DFT results

## triclinic Ni2Co2Te5 (P-1, triclinic)
r2SCAN meta-GGA results
energy above the convex hull: 82 meV/atom
cohesive energy of the solid: 3.46 eV/atom
electronic DOS g(EF): 0.56 per eV per atom
bare electronic specific heat coefficient γ: 11.88 mJ/(mol K²)
ρ: 8.04 g/cm3
E_form (SOC): -0.106 eV/atom

## cubic Mg32Si15C (Im-3m, cubic), element: C
r2SCAN, harmonic results
r2SCAN first phonon gap ω_top/ω_bottom (no gap = 1): 1
r2SCAN ZPE: 43.4 meV/atom
r2SCAN phonon entropy Sph(298 K): 1195 J/(mol K)
mean vibration frequency of carbon atoms with the r²SCAN meta-GGA: 275 cm⁻¹
mean force constant of C (r2SCAN): 56 N/m
one-dimensional root-mean-square displacement of carbon at 0 K from r2SCAN: 0.0741 Å

## tetragonal SrPbCo4C4 (I422, tetragonal)
PBEsol+DMFT results
Sommerfeld coefficient γ: 15.42 mJ/(mol K²)

## monoclinic Mn2AuN (P21/m, monoclinic)
r2SCAN meta-GGA results
energy above the convex hull: 28 meV/atom
cohesive energy of the solid: 4.12 eV/atom
electronic DOS g(EF): 0.34 per eV per atom
bare electronic specific heat coefficient γ: 3.20 mJ/(mol K²)
ρ: 10.24 g/cm3
E_form (SOC): -0.456 eV/atom

## CsCoCl3 (P63/mmc)
r2SCAN+U+rVV10 results
S_vib(50 K): 30.5 J/(mol K)
S_vib(100 K): 78.0 J/(mol K)
S_vib(200 K): 148.5 J/(mol K)
S_vib(298 K): 195.0 J/(mol K)
S_vib(600 K): 280.0 J/(mol K)
S_vib(1000 K): 343.0 J/(mol K)

## tetragonal Hf3Fe2Ru (P4/mmm, tetragonal)
r2SCAN meta-GGA results
energy above the convex hull: 42 meV/atom
cohesive energy of the solid: 6.16 eV/atom
electronic DOS g(EF): 0.23 per eV per atom
bare electronic specific heat coefficient γ: 3.24 mJ/(mol K²)
ρ: 12.98 g/cm3
E_form (SOC): -0.385 eV/atom

## tetragonal NbIr8 (I4/mmm, tetragonal), (110)-oriented surface, 5.8 Å film
PBEsol+DMFT results
Sommerfeld coefficient γ: 26.118 mJ/(mol K²)

## monoclinic BaLaZrN3 (P21/m, monoclinic)
r2SCAN meta-GGA results
S_vib(50 K): 15.6 J/(mol K)
S_vib(100 K): 49.8 J/(mol K)
S_vib(200 K): 112.8 J/(mol K)
S_vib(298 K): 160.2 J/(mol K)
S_vib(600 K): 255.6 J/(mol K)
S_vib(1000 K): 330.0 J/(mol K)

## tetragonal Sr2Pt4SnAs3 (P-4m2, tetragonal)
r2SCAN meta-GGA results
energy above the convex hull: 127 meV/atom
cohesive energy of the solid: 4.62 eV/atom
electronic DOS g(EF): 0.60 per eV per atom
bare electronic specific heat coefficient γ: 14.0 mJ/(mol K²)
ρ: 10.39 g/cm3
E_form (SOC): -0.779 eV/atom

## hexagonal Ni15Sb2As4 (P63cm, hexagonal), element: Sb
a learned potential, harmonic, at constant volume, without any electrons' part, on a structure that the potential relaxed and DFT didn't results
lattice specific heat Cv at 298 K (harmonic phonons, ML potential): 489 J/(mol K)

## tetragonal Fe13Ir3 (P4/mmm, tetragonal)
r2SCAN meta-GGA results
energy above the convex hull: 0.0 meV/atom
cohesive energy of the solid: 5.26 eV/atom
electronic DOS g(EF): 0.42 per eV per atom
bare electronic specific heat coefficient γ: 15.7 mJ/(mol K²)
ρ: 10.85 g/cm3
E_form (SOC): -0.134 eV/atom

## monoclinic NiRh6Pt (C2/m, monoclinic)
r2SCAN meta-GGA results
energy above the convex hull: 37 meV/atom
cohesive energy of the solid: 5.37 eV/atom
electronic DOS g(EF): 1.29 per eV per atom
bare electronic specific heat coefficient γ: 24.40 mJ/(mol K²)
ρ: 13.28 g/cm3
E_form (SOC): 0.001 eV/atom

## BaPd2In3 (Cmcm)
r2SCAN meta-GGA results
energy above the convex hull: 9 meV/atom
cohesive energy of the solid: 3.55 eV/atom
electronic DOS g(EF): 0.50 per eV per atom
bare electronic specific heat coefficient γ: 7.02 mJ/(mol K²)
ρ: 7.96 g/cm3

## orthorhombic Ba2NiRhBi4 (Amm2, orthorhombic)
r2SCAN+rVV10 results
energy above the convex hull: 26 meV/atom
cohesive energy of the solid: 3.80 eV/atom
electronic DOS g(EF): 0.40 per eV per atom
bare electronic specific heat coefficient γ: 7.60 mJ/(mol K²)
ρ: 9.11 g/cm3
E_form (SOC): -0.603 eV/atom

## orthorhombic Y2Ni5Cu5 (Pmmm, orthorhombic)
r2SCAN meta-GGA results
energy above the convex hull: 1 meV/atom
cohesive energy of the solid: 4.50 eV/atom
electronic DOS g(EF): 0.56 per eV per atom
bare electronic specific heat coefficient γ: 15.8 mJ/(mol K²)
ρ: 7.93 g/cm3

## LiEuGe2 (Pnma)
r2SCAN meta-GGA results
energy above the convex hull: 0.0 meV/atom
cohesive energy of the solid: 3.53 eV/atom
electronic DOS g(EF): 0.58 per eV per atom
bare electronic specific heat coefficient γ: 5.48 mJ/(mol K²)
ρ: 5.87 g/cm3

## orthorhombic FeCoSe3 (Cmc21, orthorhombic)
PBEsol+DMFT results
Sommerfeld coefficient γ: 8.765 mJ/(mol K²)

## orthorhombic Ag2HgSnSe4 (Pmn21, orthorhombic)
r2SCAN+rVV10 results
molar heat capacity at constant volume at 50 K: 98.4 J/(mol K)
molar heat capacity at constant volume at 100 K: 153.6 J/(mol K)
molar heat capacity at constant volume at 200 K: 185.6 J/(mol K)
molar heat capacity at constant volume at 298 K: 192.8 J/(mol K)
molar heat capacity at constant volume at 600 K: 197.6 J/(mol K)
molar heat capacity at constant volume at 1000 K: 199.2 J/(mol K)

## orthorhombic Sc3Mg2Cu2 (Cmmm, orthorhombic)
r2SCAN meta-GGA results
energy above the convex hull: 38 meV/atom
cohesive energy of the solid: 3.46 eV/atom
electronic DOS g(EF): 0.89 per eV per atom
bare electronic specific heat coefficient γ: 14.70 mJ/(mol K²)
ρ: 3.69 g/cm3

## orthorhombic LaPdZn2In (Imm2, orthorhombic)
r2SCAN meta-GGA results
energy above the convex hull: 66 meV/atom
cohesive energy of the solid: 3.23 eV/atom
electronic DOS g(EF): 0.63 per eV per atom
bare electronic specific heat coefficient γ: 7.40 mJ/(mol K²)
ρ: 7.73 g/cm3

## Ga-alloyed Ni2Al3 (Ga site fraction 4/12 on the Al sublattice)
r2SCAN meta-GGA results
volume change vs. the unreacted elements: -6.50 %
ΔfH: -0.5816 eV/atom
decomposition energy (compound minus competing phases): -0.0118 eV/atom

## Pd2B (C2/m)
PBEsol+DMFT results
Sommerfeld coefficient γ: 2.487 mJ/(mol K²)

## hexagonal Ti5Si3C (P63/mcm, hexagonal)
PBEsol+DMFT at 600 K with a fixed double counting results
relative DMFT spectral weight of the magnetic ions at the poorer gap edge (taken as 0 for no gap or a gap set by a wide band): 0.00 %
electronic heat capacity coefficient by DMFT: 14.58 mJ/(mol K²)

## hexagonal BaRh6B4 (P6/mmm, hexagonal)
r2SCAN meta-GGA results
energy above the convex hull: 56 meV/atom
cohesive energy of the solid: 5.83 eV/atom
electronic DOS g(EF): 0.26 per eV per atom
bare electronic specific heat coefficient γ: 6.7 mJ/(mol K²)
ρ: 8.38 g/cm3

## orthorhombic Hf2Co2Al (Immm, orthorhombic)
r2SCAN meta-GGA results
energy above the convex hull: 83 meV/atom
cohesive energy of the solid: 5.55 eV/atom
electronic DOS g(EF): 0.53 per eV per atom
bare electronic specific heat coefficient γ: 6.25 mJ/(mol K²)
ρ: 10.77 g/cm3
E_form (SOC): -0.407 eV/atom

## SrCu2ZnAl (Imm2)
r2SCAN meta-GGA results
energy above the convex hull: 116 meV/atom
cohesive energy of the solid: 3.08 eV/atom
electronic DOS g(EF): 0.39 per eV per atom
bare electronic specific heat coefficient γ: 4.55 mJ/(mol K²)
ρ: 5.39 g/cm3

## tetragonal LiY2Si2 (P4/mbm, tetragonal)
r2SCAN meta-GGA results
energy above the convex hull: 53 meV/atom
cohesive energy of the solid: 4.54 eV/atom
electronic DOS g(EF): 0.53 per eV per atom
bare electronic specific heat coefficient γ: 6.25 mJ/(mol K²)
ρ: 3.71 g/cm3

## tetragonal WFe2Al (P4/mmm, tetragonal), (110)-oriented surface, 4.0 Å film
PBEsol+DMFT results
Sommerfeld coefficient γ: 32.100 mJ/(mol K²)

## orthorhombic V12GaSn3 (Pmmm, orthorhombic)
r2SCAN meta-GGA results
energy above the convex hull: 20 meV/atom
cohesive energy of the solid: 4.45 eV/atom
electronic DOS g(EF): 0.65 per eV per atom
bare electronic specific heat coefficient γ: 24.3 mJ/(mol K²)
ρ: 7.03 g/cm3
E_form (SOC): -0.160 eV/atom

## Ba2Mg3O5 (Pmmn)
PET-MAD, harmonic, on a structure that the potential relaxed and DFT didn't results
upper-to-lower edge frequency ratio of the lowest phonon band gap (machine-learning potential, 1 if no gap): 1
zero-point energy from a machine-learned potential: 57.9 meV/atom
vibrational contribution to the entropy at T = 298 K (ML potential): 218 J/(mol K)

## orthorhombic TaWIr3Co3 (Amm2, orthorhombic), at 5 GPa
PBEsol+DMFT results
Sommerfeld coefficient γ: 19.208 mJ/(mol K²)

## orthorhombic MgSiAsP (I212121, orthorhombic)
r2SCAN meta-GGA results
S_vib(50 K): 8.0 J/(mol K)
S_vib(100 K): 27.6 J/(mol K)
S_vib(200 K): 68.0 J/(mol K)
S_vib(298 K): 100.0 J/(mol K)
S_vib(600 K): 164.0 J/(mol K)
S_vib(1000 K): 213.6 J/(mol K)